{"compound": "Pb2Sn2HgS5", "space_group": "Cm, no. 8", "system": "under biaxial strain of +0.75% in the (010) plane", "method": "HSE06", "maximum first-shell S–neighbour separation r_max [angstrom]": 3.209, "lattice strain Δd/d_0 of the (010) planes [%]": -0.439}